RbS3TlZr (space group P21/m, monoclinic); r2SCAN+rVV10; E above hull 0.0 meV/atom; cohesion energy 4.53 eV per atom; ρ 4.98 g/cm3; formation energy per atom including spin-orbit coupling -1.439 eV per atom